r2SCAN gives As$_3$In$_4$N [R3m, No. 160] a conventional cell volume (hexagonal axes) of 601.3 Å³ and a number of atoms in the cell of 24.
PBEsol gives HfO$_8$Ti$_3$ [Cmmm, No. 65] a unit cell volume of 262.0 Å³ and a number of formula units Z of 2.
PET-OMat-S (machine-learned potential) gives rock-salt OZr [Fm-3m, No. 225] a unit cell volume of 97.58 Å³ and a number of atoms in the cell of 8.
HSE06 predicts that Ga$_2$SSi [I-42d, No. 122] has a volume of the unit cell of 347.4 Å³ and a number of formula units Z of 4.
PET-OMAD-S (machine-learned potential) gives Zn$_3$Zr$_2$ [Fdd2, No. 43] a unit cell volume (Z = 8) of 685.9 Å³.
PET-OMAD-S (machine-learned potential) predicts that Ta2C [R-3m] has a volume of the conventional unit cell (hexagonal axes, Z = 3) of 123.8 Å³ and a volume per atom of 13.76 Å³.
r2SCAN+rVV10 gives ScZn2SbS3O3 [P1] a unit cell volume (Z = 1) of 154.6 Å³.
r2SCAN predicts that MgN$_4$Si$_2$Zn [P2$_1$, No. 4] has a unit cell volume of 166.9 Å³, a number of formula units Z of 2 and a volume per atom of 10.43 Å³.
PET-MAD-S 1.6 (machine-learned potential) predicts that Au$_5$Sr [F-43m, No. 216] has a unit cell volume of 496.0 Å³ and a number of formula units Z of 4.
PET-MAD-S 1.6 (machine-learned potential) gives AlS$_2$Sb$_3$Se$_4$ [Cm, No. 8] a unit cell volume of 754.6 Å³, a number of atoms in the cell of 20 and a volume per atom of 37.73 Å³.
PET-OMAD-S (machine-learned potential) gives Hf$_3$P$_4$Sc [P3m1, No. 156] a cell volume V (8 atoms) of 141.7 Å³.
r2SCAN+U predicts that Dy$_2$NiO$_4$ [Pbam, No. 55] has a unit cell volume (14 atoms) of 170.0 Å³.
SevenNet-0 (machine-learned potential) gives CaLa$_2$S$_4$ [I-42d, No. 122] a unit cell volume of 658.2 Å³, a number of formula units Z of 4 and a volume per atom of 23.51 Å³.
HSE06 gives Al$_2$Mo$_2$Ti [P4/mbm, No. 127] a conventional cell volume (10 atoms) of 152.7 Å³.
r2SCAN gives Ag$_2$S [Cmcm, No. 63] a unit-cell volume of 244.6 Å³ and a number of formula units Z of 4.
WC gives Al$_8$As$_4$GaInP$_6$ [Pm, No. 6] a cell volume V (20 atoms) of 438.0 Å³.
PET-OMat-S (machine-learned potential) gives CN$_5$Nb$_5$Ti [P4mm, No. 99] a volume of the conventional unit cell (12 atoms) of 131.3 Å³.
r2SCAN predicts that Li$_2$MnScSe$_4$ [P2/m, No. 10] has a conventional cell volume (Z = 1) of 158.5 Å³ and a volume per atom of 19.82 Å³.
PBEsol+D3 gives BrFI$_2$ [C2/m, No. 12] (remark: doubtful: it relaxed to a cell whose proportions differ from the given one's by over 8%) a unit-cell volume of 456.5 Å³, a number of atoms in the cell of 16 and a volume per atom of 28.53 Å³.
EAM (force field) gives L10 AuAg [P4/mmm] a unit-cell volume (2 atoms) of 33.50 Å³.
PET-OMat-S (machine-learned potential) predicts that AsCoPd [F-43m, No. 216] has a volume of the unit cell (Z = 4) of 182.6 Å³.
HISS predicts that AgNi$_3$ [Pmm2, No. 25] (remark: doubtful: the cell isn't fully relaxed) has a unit-cell volume of 55.58 Å³ and a number of atoms in the cell of 4.
r2SCAN+D3(BJ) gives AsB$_2$N [Amm2, No. 38] a unit cell volume (Z = 6) of 326.4 Å³.
SG4 gives Ni$_3$Se$_4$V [P-42m, No. 111] a cell volume of 144.7 Å³ and a number of formula units Z of 1.
r2SCAN gives Au$_5$In$_2$Pd$_5$ [C2/m, No. 12] a volume of the unit cell (24 atoms) of 401.0 Å³ and a volume per atom of 16.71 Å³.
r2SCAN gives InLa$_2$O$_2$ [I4/mmm, No. 139] a unit cell volume (Z = 2) of 237.8 Å³.
r2SCAN+U gives AlFeO$_5$Ti [Cmc2$_1$, No. 36] a volume of the unit cell (32 atoms) of 346.2 Å³.
HSE06 gives Ti4PbC2Se [P-6m2] a cell volume (Z = 1) of 113.9 Å³.
PBE0 gives vacancy-ordered double perovskite Br$_6$Rb$_2$Sn a unit cell volume of 1284 Å³ and a number of formula units Z of 4.
rVV10 gives MoNbSe$_4$ [Amm2, No. 38] a unit cell volume (12 atoms) of 265.6 Å³.
HSE06 gives NiPtW [I4mm, No. 107] a cell volume of 81.90 Å³ and a number of formula units Z of 2.
r2SCAN predicts that Al$_3$La$_3$MnSn$_2$ [P-62m, No. 189] has a cell volume V (Z = 1) of 226.0 Å³.